| Compound | Symmetry | Functional | Remark | Result |
|---|---|---|---|---|
| monoclinic Ga2In4P3As3 | Cm | PET-OMat-S+D3(BJ) (machine-learned potential) | - | volume of the unit cell 603.9 Å³; number of atoms in the cell 24; volume per atom 25.16 Å³ |
| orthorhombic LaO3 | Cmcm | SevenNet-0 (machine-learned potential) | - | unit cell volume 212.6 Å³; number of formula units Z 4 |
| Sn4GeSeTe4 | R3m | r²SCAN | - | conventional cell volume (hexagonal axes) 928.8 Å³; number of formula units Z 3; volume per atom 30.96 Å³ |
| tetragonal Pt3P | I-4 | r²SCAN | - | cell volume (Z = 8) 491.0 Å³ |
| K2PaSbO6 | P4/mmm | r²SCAN | - | volume of the unit cell (Z = 1) 145.1 Å³ |
| tetragonal Al2Pt | I4/mcm | PBE | - | volume of the conventional unit cell (Z = 4) 197.3 Å³; volume per atom 16.45 Å³ |
| trigonal ZnHgS2 | P3m1 | PET-MAD-S 1.6 (machine-learned potential) | - | volume of the unit cell 90.62 Å³; number of formula units Z 1 |
| Co2NiCu | P21/m | PBEsol | - | cell volume 84.85 Å³; number of formula units Z 2 |
| orthorhombic Ir2VTiY | F222 | vdW-DF3-opt2 | - | unit cell volume (Z = 4) 367.8 Å³ |
| In2Te5 | Cmc21 | PET-OMat-S+D3(BJ) (machine-learned potential) | - | cell volume V (Z = 4) 939.4 Å³ |
| trigonal SnTiHfS6 | P3m1 | r2SCAN+rVV10 | - | cell volume V (Z = 1) 194.1 Å³ |
| monoclinic EuBa2I4Cl2 | Cc | PBE | - | unit cell volume 1681 Å³; number of atoms in the cell 36 |
| hexagonal GaNi3Si2 | P6/mmm | AM05 | - | cell volume (Z = 1) 76.88 Å³; volume per atom 12.81 Å³ |
| tetragonal Hf3Ge2 | P4/mbm | RPBE | - | conventional cell volume (Z = 2) 194.5 Å³ |
| cubic AlMn2Mo | Fm-3m | MS2 | doubtful | unit cell volume 223.3 Å³; number of formula units Z 4 |
| orthorhombic CdPb2SSe2 | Imm2 | HSE06 | - | volume of the conventional unit cell 315.3 Å³; number of atoms in the cell 12 |
| monoclinic MgSi2Se5 | C2/m | r2SCAN+rVV10 | - | unit cell volume 778.9 Å³; number of atoms in the cell 32 |
| tetragonal BiSe | I4/mmm | r2SCAN+rVV10 | - | volume of the conventional unit cell 240.2 Å³; number of atoms in the cell 8 |
| tetragonal PbZnLa2O6 | P4/mmm | PBEsol | - | unit cell volume 136.3 Å³; number of atoms in the cell 10 |
| Pd5Ag2Se | I4mm | PBEsol | - | volume of the unit cell 250.9 Å³; number of formula units Z 2 |
| KLiSiF6 | P63mc | r²SCAN | - | conventional cell volume 230.2 Å³; number of atoms in the cell 18; volume per atom 12.79 Å³ |
| orthorhombic Sr3SiO | Imma | PBEsol | - | conventional cell volume (Z = 4) 499.4 Å³; volume per atom 24.97 Å³ |
| InGa3N2As2 | Cm | r2SCAN+D3(BJ) | - | cell volume 282.3 Å³; number of formula units Z 2; volume per atom 17.64 Å³ |
| rhombohedral RuC4O2N2 | R-3m | r²SCAN | - | conventional cell volume (hexagonal axes) 1656 Å³; number of formula units Z 9 |